Calculated properties

Calculations on S2 Se4 Zr3 (P-3m1) with DFT-HSE06 (remark: doubtful: it includes the strain energy of another functional's geometry) yield a heat of formation of -1.61 eV per atom.

With r2SCAN+U+rVV10 shifted to the HSE06 gap, we obtain for CsKCo2Cl8 (P-1) a calculated onset energy in excess of the band gap E<sub>g</sub> of 0.04 eV, a photon energy at which the direct absorption coefficient reaches 10 μm⁻¹ of 2.93 eV, a linear absorption coefficient (direct transitions, 589 nm) of 0.00 per μm and a limiting efficiency of a 0.5-micrometre-thick solar cell based on the direct absorption spectrum of 9.7 %.